When the strontium tin selenide SrSnSe2 in Cm is calculated with r²SCAN, the cell volume (Z = 2) is 239.8 Å³.
When Sb3Al2GaP2As4 in Cm is calculated with GGA-PBEsol, the unit cell volume is 566.0 Å³ and the number of formula units Z is 2.
We ran r²SCAN on CsTlTeSe2 in C2/m and found that its cell volume V (20 atoms) is 743.3 Å³ and its volume per atom is 37.17 Å³.
When Y2SeO6 in I-42m is calculated with rMS-RPBEl, the unit cell volume is 251.0 Å³ and the number of atoms in the cell is 18.
We ran GGA-PBE on rock-salt CaS in Fm-3m and found that its volume of the conventional unit cell (8 atoms) is 186.1 Å³ and its volume per atom is 23.27 Å³.
When Cs2Tl8Al10HfGe9O40 in P1 is calculated with HSE, the unit cell volume (Z = 1) is 1347 Å³ and the volume per atom is 19.24 Å³.
When InSbTe2Se in P2_1/m is calculated with sX-LDA, the unit cell volume is 326.3 Å³ and the number of atoms in the cell is 10.
When Ag7Cu in Cmmm is calculated with r²SCAN, the unit-cell volume is 265.5 Å³ and the number of formula units Z is 2.
We ran HSE on Zn3Te2Cl2 in I2_13 and found that its conventional cell volume is 749.7 Å³, its number of formula units Z is 4 and its volume per atom is 26.77 Å³.
When α-BeO is calculated with HSE, the volume of the unit cell (4 atoms) is 27.24 Å³ and the volume per atom is 6.810 Å³.
We ran r2SCAN+U on the lanthanum iron oxide La4Fe3O12 in R-3 and found that its volume of the unit cell (hexagonal axes) is 678.9 Å³ and its number of formula units Z is 3.
When intermetallic Ca2Bi in I4/mmm is calculated with PET-OMAD-S (machine-learned potential), the unit cell volume is 384.1 Å³ and the number of formula units Z is 4.
When Ti2GeC in R3m is calculated with HSE12s, the conventional cell volume (hexagonal axes, 12 atoms) is 157.1 Å³ and the volume per atom is 13.09 Å³.
When Sr2Ni4CuSb3 in P-4m2 is calculated with r²SCAN, the volume of the unit cell is 194.6 Å³ and the number of atoms in the cell is 10.
When LiYPt2 in Fm-3m is calculated with GGA-PBEsol, the volume of the unit cell (Z = 4) is 278.2 Å³.
We ran PET-OMAD-S (machine-learned potential) on GaB3N2P2 in Cm and found that its cell volume (Z = 4) is 351.8 Å³.
We ran r2SCAN+U on MgFeV(P2O7)2 in P1 and found that its cell volume is 259.8 Å³ and its number of atoms in the cell is 21.
We ran PET-MAD-S 1.6 (machine-learned potential) on InBTeF4 in F-43m and found that its cell volume is 427.8 Å³ and its number of atoms in the cell is 28.
When the rubidium gallium hafnium oxide RbGaHf2O6 in P4/mmm is calculated with r²SCAN, the unit cell volume is 144.1 Å³, the number of atoms in the cell is 10 and the volume per atom is 14.41 Å³.
We ran MACE-MPA-0 (machine-learned potential) on the cadmium zinc tin selenide CdZnSnSe4 in I-4 and found that its unit cell volume (Z = 2) is 401.3 Å³.
When SrEuAg2Cu2Ge4 in C222 is calculated with GGA-PBEsol, the cell volume is 380.5 Å³ and the number of formula units Z is 2.
When HfZrF8 in P2 is calculated with PBE+D3(BJ), the unit cell volume is 124.2 Å³ and the number of formula units Z is 1.
When HfTi3C3Si in R3m is calculated with HSE, the conventional cell volume (hexagonal axes, 24 atoms) is 290.9 Å³.
When intermetallic Y2Ni2Ga in Immm is calculated with r²SCAN, the unit cell volume (Z = 2) is 183.6 Å³.
When intermetallic CeIr5 in P6/mmm is calculated with GGA-PBEsol, the cell volume V is 102.4 Å³, the number of formula units Z is 1 and the volume per atom is 17.06 Å³.
We ran r²SCAN on zinc blende InSb in F-43m and found that its unit cell volume is 282.0 Å³ and its number of formula units Z is 4.
When Sc5SnS4 in C2/m is calculated with r²SCAN, the cell volume V is 383.4 Å³, the number of atoms in the cell is 20 and the volume per atom is 19.17 Å³.
When Hf(CN2)2 in C2/c is calculated with r²SCAN, the volume of the unit cell is 456.4 Å³ and the number of atoms in the cell is 28.
We ran r²SCAN on the hafnium zirconium silicide HfZr5Si4 in P4/m and found that its conventional cell volume is 185.9 Å³ and its number of atoms in the cell is 10.
When β-SiB3 is calculated with SCAN, the unit-cell volume is 646.4 Å³ and the number of formula units Z is 16.
When Cd3HgMg4S2Se6 in Cm is calculated with GGA-PBEsol, the conventional cell volume (32 atoms) is 844.2 Å³ and the volume per atom is 26.38 Å³.
We ran r2SCAN+rVV10 on Sc4GeSe3 in I4/mmm and found that its conventional cell volume (Z = 2) is 325.0 Å³.